Calculated properties

With DFT-PBEsol, we obtain for ordered In$_{0.5}$Ga$_{0.5}$P$_{0.75}$Sb$_{0.25}$ (Cmm2, No. 35) a V/N of 24.7 A^3/atom.